Simulation summary

Task: estimate the r2SCAN meta-GGA result for KScSnO4 (Pm).
Answer: unit cell volume (7 atoms) 110.3 Å³ and volume per atom 15.76 Å³

Task: estimate the optB86b-vdW result for LuPdGa2 (Cmcm).
Answer: volume of the unit cell 282.7 Å³ and number of atoms in the cell 16

Task: estimate the r2SCAN meta-GGA result for VCo3Te4 (P-43m).
Answer: unit cell volume 177.2 Å³ and number of atoms in the cell 8

Task: estimate the r2SCAN meta-GGA result for IrAgCu2 (Pmm2).
Answer: unit cell volume (4 atoms) 55.21 Å³

Task: estimate the PET-OMat-S (machine-learned potential) result for AlNiCu2 (Pmm2).
Answer: cell volume 48.07 Å³ and number of formula units Z 1

Task: estimate the GGA-PBEsol result for YTaN2O (Pmc21).
Answer: unit cell volume (10 atoms) 124.2 Å³

Q: What does GGA-PBEsol give for InGaAl2P2Sb2 (Cm)?
A: The cell volume V is 409.0 Å³ and the number of atoms in the cell is 16.

Q: What does GGA-PBEsol give for Sb2SeO6 (Ccce)?
A: The unit cell volume (36 atoms) is 467.7 Å³.

Q: What does r2SCAN+D3(BJ) give for AlB3N2P2 (P3m1)?
A: The unit-cell volume is 86.69 Å³ and the number of atoms in the cell is 8.

Q: What does r2SCAN meta-GGA give for Mo2Si (P-62m)?
A: The cell volume (Z = 3) is 130.9 Å³.

Task: estimate the r2SCAN meta-GGA result for WMoO6 (P4/n).
Answer: unit-cell volume 217.0 Å³ and number of formula units Z 2

Q: What does r2SCAN meta-GGA give for B2 FeCo (Pm-3m)?
A: The volume of the conventional unit cell is 22.86 Å³ and the number of atoms in the cell is 2.

Task: estimate the GGA-PBEsol result for Cs2FI (P4/mbm).
Answer: unit cell volume 313.8 Å³ and number of formula units Z 2

Q: What does r2SCAN+D3(BJ)-ATM give for NaAgTiF6 (P312)?
A: The conventional cell volume is 128.9 Å³ and the number of atoms in the cell is 9.

Q: What does r2SCAN meta-GGA give for CoSi (C2/m)?
A: The volume of the unit cell (16 atoms) is 184.4 Å³.

Q: What does HSE06 hybrid DFT give for Bi2Mo3O12 (P21/c)?
A: The unit cell volume (Z = 4) is 989.4 Å³.

Q: What does HSE06 hybrid DFT give for Ta2MoGa (P4/mmm)?
A: The volume of the conventional unit cell (Z = 1) is 66.12 Å³.

Task: estimate the GFN1-xTB (tight binding) result for Al8P3As4Sb (Pm).
Answer: cell volume V 349.9 Å³, number of formula units Z 1 and volume per atom 21.87 Å³

Q: What does r2SCAN meta-GGA give for MnAl2Ge (P4/nmm)?
A: The cell volume is 120.6 Å³ and the number of formula units Z is 2.

Q: What does r2SCAN meta-GGA give for PtSc2S4 (P-1)?
A: The unit cell volume is 143.8 Å³, the number of formula units Z is 1 and the volume per atom is 20.54 Å³.

Task: estimate the PET-OMAD-S (machine-learned potential) result for Ga5AlP6 (C222).
Answer: cell volume 484.0 Å³ and number of formula units Z 2

Q: What does GGA-PBEsol give for Sc4NiIr3 (I4/mmm)?
A: The unit cell volume is 256.3 Å³, the number of formula units Z is 2 and the volume per atom is 16.02 Å³.

Task: estimate the AM05 result for BaSrAgAs (F-43m).
Answer: volume of the unit cell 473.4 Å³ and number of atoms in the cell 16

Q: What does r2SCAN+U give for 8H hexagonal perovskite Ba2CrTaO6?
A: The cell volume (Z = 4) is 539.6 Å³.

Q: What does r2SCAN+rVV10 give for Li3AgB4 (P-6m2)?
A: The cell volume is 84.40 Å³ and the number of atoms in the cell is 8.

Task: estimate the HSE06 hybrid DFT result for SrCa3Zn2N2As2 (Pm).
Answer: volume of the conventional unit cell 206.1 Å³, number of formula units Z 1 and volume per atom 20.61 Å³

Q: What does r2SCAN meta-GGA give for MnPdO4 (P21/c)?
A: The unit cell volume (Z = 2) is 117.7 Å³.

Q: What does r2SCAN meta-GGA give for Ca3BiO6 (R-3)?
A: The unit cell volume (hexagonal axes) is 444.7 Å³ and the number of atoms in the cell is 30.

Task: estimate the DFT-LDA result for SbBN2 (P-6m2).
Answer: unit cell volume 46.43 Å³ and number of formula units Z 1

Task: estimate the MACE-MPA-0 (machine-learned potential) result for Cu2Sc3GaO8 (R-3m).
Answer: volume of the conventional unit cell (hexagonal axes, 42 atoms) 497.0 Å³

Task: estimate the HSE06 hybrid DFT result for NaAcTe2 (R-3m).
Answer: unit-cell volume (hexagonal axes, Z = 3) 443.8 Å³ and volume per atom 36.98 Å³

Q: What does r2SCAN meta-GGA give for LaCeGeSi (Amm2)?
A: The cell volume V is 410.1 Å³, the number of formula units Z is 4 and the volume per atom is 25.63 Å³.